Simulation summary

DFT-PBEsol gives Cu<sub>2</sub>TiSeTe<sub>2</sub> (Cmc2<sub>1</sub>, no. 36) a V/N of 20.4 A^3/atom.
r²SCAN+rVV10 gives GeGa<sub>4</sub>STe<sub>6</sub> (P-3m1, no. 164) a V/N of 26.1 A^3/atom.
DFT (r2SCAN) gives the Y-Rh-Pt compound Y<sub>2</sub>RhPt (Pmc2<sub>1</sub>, no. 26) a V/N of 21.6 A^3/atom.
r²SCAN+rVV10 predicts that the aluminum titanium sulfide Al<sub>2</sub>TiS<sub>4</sub> (P-4m2, no. 115) has a V/N of 18.0 A^3/atom.
DFT (r2SCAN) predicts that Au9InSn2 (P-1) has a V/N of 19.7 A^3/atom.
DFT (r2SCAN) predicts that the gadolinium iridium germanide GdIrGe<sub>2</sub> (Immm, no. 71) has a V/N of 19.2 A^3/atom.
OFR2 gives the indium oxide In<sub>4</sub>O<sub>3</sub> (I4/mmm, no. 139) a V/N of 16.2 A^3/atom.
HSE03 predicts that the Pd-In compound Pd<sub>4</sub>In (Imma, no. 74) has a V/N of 16.0 A^3/atom.
r²SCAN+U gives the titanium vanadium oxide TiV<sub>4</sub>O<sub>12</sub> (R-3, no. 148) a V/N of 15.5 A^3/atom.
rev-vdW-DF2 gives Mg<sub>2</sub>Ga<sub>2</sub>S<sub>3</sub>Te<sub>2</sub> (P-3m1, no. 164) a V/N of 24.1 A^3/atom.
DFT (r2SCAN) predicts that MgZnAl (Imma) has a V/N of 17.3 A^3/atom.
MACE-MPA-0 (machine-learned potential) gives Pb<sub>7</sub>SSe<sub>4</sub>Te<sub>2</sub> (R-3m, no. 166) a V/N of 31.2 A^3/atom.